| Compound | Space group | Case | Method | Remark | Charge-state transition level (0/2+) referenced to the VBM [eV] | Charge-state transition level (0/2+) under the CBM [eV] |
|---|---|---|---|---|---|---|
| tetragonal Ag₂GaBO₄ | I4̄ | V(O) | DD-RSH-CAM | further charges may be stable | 2.21 | 1.00 |